Calculated properties

NbMoCu$_2$Al$_4$ [C2]
functional: r²SCAN+SOC
electronic DOS in a window of about ±0.4 eV centered on the Fermi energy: 0.575 states/eV per atom
energy relative to the ordered P$\bar{4}$m2 structure: -4.341 meV atom⁻¹

ZrMnGe [I4/mmm]
functional: PBEsol
net magnetization: 0.57 μB per atom

Zr$_4$TiN$_5$ [I4/m]
functional: r2SCAN
fraction of daylight transmitted by a 10-nm-thick film: 65 %
hyperbolic window width: 0.00 eV
average imaginary part of the interband relative permittivity (800–2500 nm): 8.1

Na$_5$Pr$_4$Si$_4$O$_{16}$F [I$\bar{4}$]
functional: HSE06
remark: 4f levels left out
computed smallest direct gap: 6.27 eV

ZrNi$_5$Si [P4/mmm]
functional: r2SCAN
hyperbolic window width: 0.00 eV
average imaginary part of the interband relative permittivity (800–2500 nm): 31

HgZn$_3$O$_4$ [Pmn2$_1$], electron transport
functional: HSE06+SOC
(PF/τ)_max (300 K): 1.7 ×10¹⁰ W/(m K² s)
(PF/τ)_max (600 K): 4.7 ×10¹⁰ W/(m K² s)
(PF/τ)_max (900 K): 8.6 ×10¹⁰ W/(m K² s)

CsCo$_4$Cl$_8$ [P3]
functional: HSE06
computed smallest direct gap: 0.61 eV

La$_8$Co$_2$Ni [Cm]
functional: r2SCAN
volume per atom: 29.9 Å³ per atom

Sc$_4$SnN$_3$ [P6$_3$/mmc]
functional: the Boltzmann equation for a metal (on r²SCAN's electron-phonon coupling, with PBEsol's spin-orbit correction)
electron λ$_{mfp}$ (300 K, r2SCAN, any SOC correction applied): 17.3 nm
ρ$_{ph}$(300 K): 15.14 μΩ-cm
ρ(300 K) for 8 nm × 8 nm wire (r2SCAN, SOC-corrected where applicable): 24.8 μΩ-cm
Drude relaxation time at 300 K (r2SCAN, with any spin-orbit correction): 28.5 fs
resistivity anisotropy ρ$_{max}$/ρ$_{min}$ (r2SCAN, with any spin-orbit correction): 7.26
r2SCAN electron-phonon resistivity at 300 K in the lowest-resistivity direction, including any SOC correction: 10.79 μΩ-cm

BaAu$_2$Sn$_4$ [P4$_2$/mnm]
functional: r2SCAN
resistivity × MFP, worst axis: 22.4 ×10⁻¹⁶ Ω m²

WSO$_6$, 2D slab
functional: r2SCAN
average distance from each atom to its closest neighbor: 1.643 Å
height difference Δz between the highest and lowest atoms: 7.600 Å
a: 3.119 Å
unit-cell parameter b: 3.939 Å
mean S-site bond distance (CN = 5): 1.922 Å

Hf$_5$MnFe$_4$ [P4/mmm], (110) slab, 4.4 Å thick
functional: HSE06
remark: doubtful: it includes the strain energy of another functional's geometry
surface energy σ: 1.59 J m-2